crystal & functional & result \\
\hline
R3m GeTe(11-20) on I-42d SiO2(100) & r2SCAN+rVV10 with HSE06 band edges & hole barrier from GeTe into SiO2 4.55 eV \\
cubic CaSe (100)/cubic SrZrO3 (100) interface, lattice match 2 & r2SCAN+rVV10 with HSE06 band edges & hole barrier from CaSe into SrZrO3 1.67 eV; electron barrier from SrZrO3 into CaSe -0.336 eV \\